ordered Mg0.5Zn0.5Te [No. 33] was studied in r2SCAN + spin-orbit coupling, where its hole-band spin splitting equals 0.00 meV and its conduction band spin-splitting energy equals 0.00 meV.

Within r2SCAN + spin-orbit coupling, Cl2 Nb1 O1 [No. 12] is found to have a hole-band spin splitting of 0.00 meV, a k-linear spin-splitting coefficient of the valence band of 0.00 eV Å, a conduction band spin-splitting energy of 0.00 meV and a conduction-band spin-splitting coefficient α of 0.00 eV Å.

Within r2SCAN + spin-orbit coupling, La1 N1 O1 Sr1 [No. 160] is found to have a hole-band spin splitting of 24 meV, a k-linear spin-splitting coefficient of the valence band of 0.20 eV Å and a conduction band spin-splitting energy of 0.00 meV.

Ge1 H1 Li1 Sr2 [No. 11] was studied in r2SCAN + spin-orbit coupling, where its hole-band spin splitting equals 0.00 meV, its k-linear spin-splitting coefficient of the valence band equals 0.00 eV Å, its conduction band spin-splitting energy equals 0.00 meV and its conduction-band spin-splitting coefficient α equals 0.00 eV Å.

In1 O3 Si1 [No. 162] was studied in r2SCAN + spin-orbit coupling, where its hole-band spin splitting equals 0.00 meV, its k-linear spin-splitting coefficient of the valence band equals 0.00 eV Å, its conduction band spin-splitting energy equals 0.00 meV and its conduction-band spin-splitting coefficient α equals 0.00 eV Å.

Cl5 Cs1 Ge2 [No. 140] was studied in r2SCAN + spin-orbit coupling, where its hole-band spin splitting equals 0.00 meV, its k-linear spin-splitting coefficient of the valence band equals 0.00 eV Å, its conduction band spin-splitting energy equals 0.00 meV and its conduction-band spin-splitting coefficient α equals 0.00 eV Å.

C10H16N4O5 [No. 15] was studied in r2SCAN + spin-orbit coupling, where its hole-band spin splitting equals 0.00 meV, its k-linear spin-splitting coefficient of the valence band equals 0.00 eV Å, its conduction band spin-splitting energy equals 0.00 meV and its conduction-band spin-splitting coefficient α equals 0.00 eV Å.

Bi2MoO6 [P42/mnm] was studied in r2SCAN + spin-orbit coupling, where its hole-band spin splitting equals 0.00 meV, its k-linear spin-splitting coefficient of the valence band equals 0.00 eV Å, its conduction band spin-splitting energy equals 0.00 meV and its conduction-band spin-splitting coefficient α equals 0.00 eV Å.

Within r2SCAN + spin-orbit coupling, ordered Cs0.5Rb1.5KAs [No. 156] is found to have a hole-band spin splitting of 0.00 meV, a k-linear spin-splitting coefficient of the valence band of 0.06 eV Å and a conduction band spin-splitting energy of 0.00 meV.

C3H5N3O8 [Cmc21] was studied in r2SCAN + spin-orbit coupling, where its hole-band spin splitting equals 1 meV and its conduction band spin-splitting energy equals 0.00 meV.

Within r2SCAN + spin-orbit coupling, ordered CdTe0.5Se0.5 [No. 156] is found to have a hole-band spin splitting of 0.00 meV, a conduction band spin-splitting energy of 0.00 meV and a conduction-band spin-splitting coefficient α of 0.16 eV Å.

Within r2SCAN + spin-orbit coupling, Br1 Te2 Th1 Tl1 [No. 11] is found to have a hole-band spin splitting of 0.00 meV, a k-linear spin-splitting coefficient of the valence band of 0.00 eV Å, a conduction band spin-splitting energy of 0.00 meV and a conduction-band spin-splitting coefficient α of 0.00 eV Å.

Ba1 Sn1 Te2 [No. 123] was studied in r2SCAN + spin-orbit coupling, where its hole-band spin splitting equals 0.00 meV, its k-linear spin-splitting coefficient of the valence band equals 0.00 eV Å, its conduction-band split-off energy equals 0.43 eV, its conduction band spin-splitting energy equals 0.00 meV and its conduction-band spin-splitting coefficient α equals 0.00 eV Å.

Within r2SCAN + spin-orbit coupling, Bi2 S1 Sr4 [No. 64] is found to have a hole-band spin splitting of 0.00 meV, a k-linear spin-splitting coefficient of the valence band of 0.00 eV Å, a conduction band spin-splitting energy of 0.00 meV and a conduction-band spin-splitting coefficient α of 0.00 eV Å.

Within r2SCAN + spin-orbit coupling, Cl3 Cs1 Cu2 [No. 63] is found to have a hole-band spin splitting of 0.00 meV, a k-linear spin-splitting coefficient of the valence band of 0.00 eV Å, a conduction band spin-splitting energy of 0.00 meV and a conduction-band spin-splitting coefficient α of 0.00 eV Å.

Within r2SCAN + spin-orbit coupling, C9H18Cl4N3O2P3 [No. 2] is found to have a hole-band spin splitting of 0.00 meV, a k-linear spin-splitting coefficient of the valence band of 0.00 eV Å, a conduction band spin-splitting energy of 0.00 meV and a conduction-band spin-splitting coefficient α of 0.00 eV Å.